{"formula": "monoclinic MnSn3P4O16", "sg": "Pm", "xc": "r²SCAN+U", "magnitude of the spin contribution to the manganese magnetic moment in the presence of SOC [μB]": 4.22}
{"formula": "NaKCl2", "sg": "R-3m", "xc": "WC", "cell volume per atom [Å³/atom]": 26.1}